Computed values

| crystal | space group | system | theory | static refractive index (HSE06, independent-particle approximation) | long-wavelength birefringence in the independent-particle approximation with HSE06 bands | measured |
|---|---|---|---|---|---|---|
| corundum-type indium oxide | R3̄c, no. 167 | wavelength: 320 | HSE06 with independent particles, at long wavelengths | 1.96 | 0.041 | In2O3 (cubic, Tl2O3 type, Ia-3): refractive index = 2.08 (at 589.3 nm) |
| TlBiS2 | R-3m | wavelength: 248 | HSE06 with independent particles, at long wavelengths | 3.37 | 0.057 | - |